Simulation summary

TlScS2 in P63/mmc by r²SCAN -> theoretical least direct gap 1.98 eV
CaLa3ON3 in Pmm2 by r2SCAN+rVV10 -> volume 17.6 Å³/atom